| Formula | Space group | Functional | Result | experimental value |
|---|---|---|---|---|
| Fe$_{15}$O$_{16}$ | P1 | r2SCAN+U | electron DOS mass m$_{de}$ 4.6 mₑ; effective conduction band density of states (300 K) 2.5e+20 cm^-3; ΔE to next CB (same spin) 0.02 eV; spin splitting between the conduction band edges 0.17 eV; density of states effective mass of holes 13 mₑ; effective valence band density of states (300 K) 1.2e+21 cm^-3 | - |
| NbTiEuNaO$_{6}$F | Imma | r2SCAN meta-GGA | electron DOS mass m$_{de}$ 3.9 mₑ; effective conduction band density of states (300 K) 1.9e+20 cm^-3; ΔE to next CB (same spin) 0.02 eV; spin splitting between the conduction band edges 2.87 eV; hole effective mass m$_{p}$* 2.1 mₑ; density of states effective mass of holes 2.6 mₑ | - |
| Se | Cc | r2SCAN+rVV10 | electron DOS mass m$_{de}$ 1.8 mₑ; effective conduction band density of states (300 K) 5.9e+19 cm^-3; energy separation to the next conduction band 0.21 eV; hole effective mass m$_{p}$* 1.3 mₑ; density of states effective mass of holes 2.5 mₑ; effective valence band density of states (300 K) 9.9e+19 cm^-3 | Se (trigonal, P3121): hole mass 1.4 m_e (density-of-states) |
| Fr$_{2}$IF | P4/nmm | r2SCAN+rVV10 | electron DOS mass m$_{de}$ 0.34 mₑ; effective conduction band density of states (300 K) 5e+18 cm^-3; energy separation to the next conduction band 0.62 eV; hole effective mass m$_{p}$* 5.3 mₑ; density of states effective mass of holes 11 mₑ; effective valence band density of states (300 K) 8.7e+20 cm^-3 | - |